Task: estimate the DFT (r2SCAN) result for triclinic Na7CdBC57 (P1, no. 1).
Answer: volume 11.2 Å³ per atom

Task: estimate the DFT (r2SCAN) result for tetragonal HfFe4Al8 (I4/mmm, no. 139).
Answer: volume 14.0 Å³ per atom

Q: What does DFT (r2SCAN) give for rhombohedral GaBAs2 (R3m, no. 160) (-2.25% biaxial strain parallel to (0001))?
A: The volume is 17.5 Å³ per atom.

Q: What does DFT (r2SCAN) give for SrNiInSn3 (Cmcm)?
A: The volume is 24.3 Å³ per atom.

Q: What does r2SCAN+rVV10 give for rhombohedral Bi2InSe4I (R3m, no. 160)?
A: The volume is 31.4 Å³ per atom.

Q: What does r2SCAN+rVV10 give for rhombohedral MgAl2As2 (R-3m, no. 166)?
A: The volume is 21.2 Å³ per atom.

Q: What does r2SCAN+rVV10 give for triclinic CsInTi2O6 (P-1, no. 2)?
A: The volume is 15.2 Å³ per atom.

Task: estimate the hybrid DFT (HSE06) result for tetragonal ZnInGaTe4 (I-4, no. 82).
Answer: volume 32.5 Å³ per atom

Q: What does r2SCAN+rVV10 give for TlCu2NbS4 (Ama2)?
A: The volume is 22.4 Å³ per atom.

Task: estimate the DFT-PBEsol result for hexagonal ThNi4Zn (P-6m2, no. 187).
Answer: volume 14.0 Å³ per atom

Q: What does hybrid DFT (HSE06) give for rhombohedral PbMnF6 (R-3, no. 148)?
A: The volume is 17.1 Å³ per atom.

Task: estimate the DFT (r2SCAN) result for orthorhombic Be2Ga2O5 (C222_1, no. 20).
Answer: volume 8.7 Å³ per atom